Computed values

## AuGa2 with 3 of 7 Au atoms replaced by Pd
r2SCAN meta-GGA results
volume change on formation from the elements: -0.335 %
ΔHf: -0.323 eV/atom
reaction energy for formation from competing phases: 0.0036 eV/atom

## trigonal Ti4Mn4Al intermetallic (P3m1, No. 156)
r²SCAN+DMFT at 600 K with a fixed double counting results
spectral weight on magnetic ions normalised to the total at the poorer edge of the DMFT energy gap, assigned 0 if there is no gap or a broad band sets it: 0.00 %
electronic heat capacity coefficient by DMFT: 44.1 mJ/(mol K²)

## SrMg4Rh2 (P42/mnm)
r2SCAN meta-GGA results
energy above the hull (EAH): 56 meV/atom
E_coh: 3.10 eV per atom
DOS at the Fermi level: 0.38 per eV per atom
unrenormalised electronic heat capacity coefficient: 6.23 mJ/(mol K²)
density ρ: 4.43 g/cm³

## orthorhombic Ca3Cu5Ga6 intermetallic (Pmmn, No. 59)
r2SCAN meta-GGA results
energy above the hull (EAH): 39 meV/atom
E_coh: 3.40 eV per atom
DOS at the Fermi level: 0.36 per eV per atom
unrenormalised electronic heat capacity coefficient: 11.9 mJ/(mol K²)
density ρ: 5.93 g/cm³

## trigonal silver magnesium chromium fluoride (AgMgCrF6) (P-31c, No. 163)
r²SCAN+U results
Cv (T = 50 K): 41.4 J/(mol K)
Cv (T = 100 K): 88.2 J/(mol K)
Cv (T = 200 K): 154.8 J/(mol K)
Cv (T = 298 K): 185.4 J/(mol K)
Cv (T = 600 K): 213.3 J/(mol K)
Cv (T = 1000 K): 220.5 J/(mol K)

## amorphous Co65B25Fe5P5
r2SCAN meta-GGA results
remark: a learned potential made the glass
vibrational entropy (300 K): 2.80 k_B per atom
vibrational zero-point energy: 53.6 meV/atom

## LaRh3Ge2 (Imma)
r2SCAN meta-GGA results
energy above the hull (EAH): 0.0 meV/atom
E_coh: 5.58 eV per atom
DOS at the Fermi level: 0.16 per eV per atom
unrenormalised electronic heat capacity coefficient: 2.22 mJ/(mol K²)
density ρ: 9.43 g/cm³

## tetragonal terbium rhodium germanide (TbRh2Ge2) (I4/mmm, No. 139)
PBEsol+DMFT results
γel: 7.015 mJ/(mol K²)